First-principles data

ordered AgBS$_{0.5}$Se$_{1.5}$ (space group P1), P1 order with 50% unlike pairs by HSE06 hybrid DFT -> ΔE$_f$ -0.20 eV per atom
MnSbO4 (space group Pnc2) by r2SCAN+U -> barrier height for polarisation switching, upper bound 224 meV/atom
ScNb$_2$Si$_2$ (space group P4/mbm) by DFT (PBEsol) -> average volume per atom 16.1 Å^3/atom
TlSCN (space group Pbcm) by r2SCAN meta-GGA -> rms atomic displacement of thallium per Cartesian direction at 298 K 0.204 Å, rms atomic displacement of carbon per Cartesian direction at 298 K 0.181 Å, rms atomic displacement of nitrogen per Cartesian direction at 298 K 0.232 Å, rms atomic displacement of sulfur per Cartesian direction at 298 K 0.183 Å